Simulation summary

When InAl₃AsSb₃ (R3m) is calculated with MS0, the cell volume V (hexagonal axes) is 705.4 Å³ and the number of formula units Z is 3.